Calculated properties

At the r2SCAN level, Hf3Zr4 [P63/m] shows a convex hull distance ΔE$_{hull}$ of 35 meV atom⁻¹, an E$_{coh}$ per atom of 5.97 eV per atom, an electronic density of states at the Fermi level N(E$_F$) of 0.72 per eV per atom, a band value of the electronic specific heat coefficient of 11.90 mJ/(mol K²), a D$_{calc}$ of 9.28 g/cm³ and a formation energy per atom including spin-orbit coupling of 0.007 eV per atom.

According to r2SCAN, Ho2FeGa8 [P4/mmm] has a convex hull distance ΔE$_{hull}$ of 13 meV atom⁻¹, an electronic density of states at the Fermi level N(E$_F$) of 0.32 per eV per atom, a band value of the electronic specific heat coefficient of 8.4 mJ/(mol K²), a D$_{calc}$ of 8.04 g/cm³ and a M$_{tot}$ (excl. 4f) of 0.00 μB per formula unit.

At the r2SCAN level, SrYAuSi3 [Fmmm] shows a convex hull distance ΔE$_{hull}$ of 34 meV atom⁻¹, an E$_{coh}$ per atom of 4.63 eV per atom, an electronic density of states at the Fermi level N(E$_F$) of 0.41 per eV per atom, a band value of the electronic specific heat coefficient of 5.76 mJ/(mol K²), a D$_{calc}$ of 5.90 g/cm³ and a formation energy per atom including spin-orbit coupling of -0.749 eV per atom.

According to r2SCAN, Mo$_2$Nb$_3$Pd [P4/mmm, No. 123] has a convex hull distance ΔE$_{hull}$ of 66 meV atom⁻¹, an E$_{coh}$ per atom of 5.91 eV per atom, an electronic density of states at the Fermi level N(E$_F$) of 0.89 per eV per atom, a band value of the electronic specific heat coefficient of 12.60 mJ/(mol K²) and a D$_{calc}$ of 9.55 g/cm³.